Calculated properties

Task: estimate the PBE result for GeTe (Pnma, No. 62).
Answer: conventional cell volume (8 atoms) 220.3 Å³

Q: What does LDA give for WSi2 (P6/mmm)?
A: The conventional cell volume (Z = 1) is 40.64 Å³.

Task: estimate the r2SCAN+rVV10 result for Sc₅HfAu₄ intermetallic (P4/mmm, No. 123).
Answer: conventional cell volume (10 atoms) 199.0 Å³

Q: What does r2SCAN+rVV10 give for Nb₂RuNiSn₂ intermetallic (I-42d, No. 122)?
A: The conventional cell volume is 445.3 Å³ and the number of atoms in the cell is 24.